Simulation summary

At the r2SCAN+rVV10 level, a film of lead(001) on aluminum fluoride (01−12) (rhombohedral trifluoride structure) (remark: this method failed a lab check: a work of adhesion's change between two substrates) shows an interface separation energy of 0.27 J m⁻², a metal–substrate work of adhesion W_a (not exceeding 2σ_metal) of 0.27 J m⁻² and a contact angle of 115 °. According to DFT-r2SCAN, sodalite-type Li4Ga3Si3O12Cl has a maximum longitudinal piezoelectric coefficient e_33* of 0.21 C m⁻², an effective d_33 along the optimum direction of 2.6 pC/N, a maximum shear piezoelectric response d_shear of 4.6 pC/N, a magnitude of d_h of 0.0 pC/N, a maximum longitudinal piezoelectric voltage coefficient g_33* of 54.1 mV m/N and a largest squared thickness coupling factor of 0.8 %. According to r2SCAN shifted to the HSE06 gap, InNb2F11 (space group Ibam) has a lowest photon energy with direct absorption coefficient α_dir ≥ 1 μm⁻¹ of 3.37 eV, a theoretical absorption threshold measured from the band-gap energy of 0.10 eV, a lowest photon energy with direct absorption coefficient α_dir ≥ 10 μm⁻¹ of 3.50 eV, a direct optical absorption coefficient α at λ = 589 nm of 0.00 per μm and a theoretical maximum power conversion efficiency of a 0.5 μm thick solar cell from direct absorption of 1.9 %. According to mBEEF, tin on the silicon site (3-fold site) in Yb3Si5 (space group P31m) (substituted fraction x = 1/15) has a density of states within about 0.4 eV of the Fermi energy of 0.356 states/eV per atom. At the r2SCAN+rVV10 level, a (103)-oriented SrNi2Sb2 surface (space group I4/mmm) (spin-unpolarized) shows an E_surf of 0.73 J m⁻². According to DFT-r2SCAN, SrRh6SiP3 (space group P-6m2) has a compression modulus of 204 GPa. At the DFT-r2SCAN level, NaHoS2 (space group R-3m) shows a compression modulus of 51 GPa. According to r2SCAN+rVV10, kagome CoSn(0001) deposited on fcc copper(100), lattice match 4 has a work of separation per unit area of 3.26 J m⁻², a shortest interfacial contact distance of 2.34 angstrom and a work function of CoSn minus that of Cu of 0.136 eV. According to PET-OMat-S (machine-learned potential), WRu2Zn (space group Fm-3m) (external pressure of 10 GPa) has an average volume per atom of 13.8 Å3/atom. According to DFT-r2SCAN, BaS2O7 (space group P-1) has an effective hole mass parallel to a of 1.5 m0 and a m_h at 34° to [001] of 33 m0. According to DFT-r2SCAN, Y2Rh2Al3 (space group C2/m) has a V_zz at the Y nucleus of -8.90 ×10²¹ V/m², a (V_xx − V_yy)/V_zz at the Y site of 0.29, a V_zz at the Rh nucleus of 8.01 ×10²¹ V/m² and a (V_xx − V_yy)/V_zz at the Rh site of 0.67. At the DFT-HSE06 level, CdSn2O5 (space group Cmcm) shows a ΔH_f of -1.47 eV per atom. At the DFT-r2SCAN level, BaAgGa2 (space group R-3m) shows an interband imaginary permittivity ε″ at 0.5 eV of 56, an interband imaginary permittivity ε″ at 0.75 eV of 29, an interband imaginary permittivity ε″ at 1 eV of 16, an interband imaginary permittivity ε″ at 1.25 eV of 14, an interband imaginary permittivity ε″ at 1.5 eV of 12 and an interband imaginary permittivity ε″ at 2 eV of 8.5. According to r2SCAN+rVV10, CsMnAmSe3 (space group Cmcm) has a theoretical min. direct gap of 0.31 eV and a theoretical fundamental gap including spin–orbit effects of 0.23 eV. At the DFT-r2SCAN level, white tin (Sn) shows a 1D u_rms(Sn) at 0 K of 0.046 angstrom. According to r2SCAN+U, CoTeO4 (space group P21/c) has a crystallographic density D_x of 6.18 g cm⁻³ and a ΔE vs. competing phases of -74 meV per atom. At the DFT-r2SCAN level, a-Co-B-W (34 at.% B and 5 at.% W, balance Co) (remark: a learned potential made the glass) shows a c_v (harmonic, 500 K) of 0.471 J g⁻¹ K⁻¹ and a c_v (harmonic, 600 K) of 0.483 J g⁻¹ K⁻¹. According to DFT-r2SCAN, ScNbFe4 (space group F-43m) (remark: metallic, and in good metals electrons carry most of the heat) has a bulk-to-shear modulus ratio of 1.57, a longitudinal elastic wave velocity (v_l) of 5.95 km/s, a transverse speed of sound of 3.50 km/s, an average sound velocity of 3.87 km/s, a Debye temperature of 478 K and a minimum lattice contribution to the thermal conductivity of 1.2 W m⁻¹ K⁻¹. At the DFT-PBEsol level, Rb3LuBr6 (space group R-3) shows a lowest zone-center optical phonon frequency (negative if imaginary) of 35.71 cm⁻¹, an average electronic part of the relative permittivity of 2.799, an orientationally averaged refractive index in the long-wavelength limit of 1.673 and a refractive index difference n_e − n_o of 0.017. According to r2SCAN+rVV10, PrP (space group Fm-3m) has an elastic stiffness constant C11 of 196 GPa, an elastic stiffness constant C12 of 25.5 GPa and an elastic stiffness constant C44 of 41.1 GPa. At the DFT (LDA) level, PbH3Cl (space group Cmc21) (at 1 GPa) shows a theoretical lowest direct bandgap of 3.367 eV. According to DFT-r2SCAN, MgPt6Ge (space group P4/mmm) has a L* of 82, a redness (a*) of 0.00, a b* of -2 and a CIELAB chroma of 2. At the DFT-r2SCAN level, Hf3Cu6Ga5 (space group Immm) shows a density of states at the Fermi level with spin-orbit coupling of 0.36 per eV per atom. At the DFT-r2SCAN level, KCu2(SO4)2(OH)·H2O (space group Cm) shows a theoretical min. direct gap of 1.59 eV.